Computed values

At the PBEsol level, Ca2Pd6Ga [C2/m] (+1% [100] uniaxial strain) shows an atomic volume of 17.7 Å3/atom.
At the HSE06 level, Ag2CdO4 [I41/amd] shows a computed E_g^dir of 2.27 eV and a computed band gap with SOC of 1.98 eV.
At the r²SCAN level, LaIrPN [P4/nmm] shows an imaginary part of the dielectric constant due to interband transitions at 0.5 eV of 18, an imaginary part of the dielectric constant due to interband transitions at 0.75 eV of 18, an imaginary part of the dielectric constant due to interband transitions at 1 eV of 12, an imaginary part of the dielectric constant due to interband transitions at 1.25 eV of 6.8, an imaginary part of the dielectric constant due to interband transitions at 1.5 eV of 5.0 and an imaginary part of the dielectric constant due to interband transitions at 2 eV of 12.
According to r2SCAN+rVV10, C22H16N2O [P1] has a bulk modulus B of 12 GPa.
At the r²SCAN level, Na2Er2HfS6 [C2/m] (remark: 4f levels left out) shows an energy above the convex hull of 7 meV atom⁻¹, a mass per unit volume of 4.87 g/cm3 and a spin-orbit-corrected formation energy per atom of -2.044 eV per atom.
According to r²SCAN, BaSrPdAg [Amm2] has a plasma frequency of 3.5 eV, a root-mean-square Fermi velocity of 0.58 ×10⁶ m/s, a logarithmic moment ω_ln of the Eliashberg function of 7.9 meV, an Allen–Dynes root-mean-square phonon frequency ω_2 of 9.0 meV, a λ⟨(ħω)²⟩ of 15 meV² and a phonon energy at which the cumulative electron-phonon coupling λ(ω) reaches half its total of 7.8 meV.
At the r2SCAN+rVV10 level, NbTe3 [Cmcm] shows a ρλ figure of merit along the worst transport axis of 98.6 ×10⁻¹⁶ Ω m².
According to r2SCAN+rVV10 with HSE06 band edges, C2/c LuNbO4(010) on top of R-3m GeSb2Te4(0001) has a valence-band edge of LuNbO4 above that of GeSb2Te4 of -3.83 eV.
At the r²SCAN level, Rb2CePd3F12 [R-3m] shows an atomic volume of 17.6 Å3/atom.
According to r²SCAN, Ti3Mo13 [Amm2] has a G-modulus of 104 GPa, a Young's modulus E of 272 GPa, a negative ratio of transverse to axial strain of 0.31, a mass per unit volume of 9.25 g/cm3, a bulk modulus of elasticity of 239 GPa and a universal elastic anisotropy index of 0.30.
At the r2SCAN+rVV10 level, Y5Sb4 [P6_3/mcm] shows an Y 4d PDOS per atom integrated over occupied states of 2.2, an yttrium 4d band centre (filled states only, Fermi level at zero) of -2.31 eV, a Sb 5s PDOS per atom integrated over occupied states of 1.5, an antimony 5s band centre (filled states only, Fermi level at zero) of -9.82 eV, a Sb 5p PDOS per atom integrated over occupied states of 3.7 and an antimony 5p band centre (filled states only, Fermi level at zero) of -3.09 eV.
At the r²SCAN level, Sr2SH2 [P-3m1] shows an atomic volume of 21.2 Å3/atom.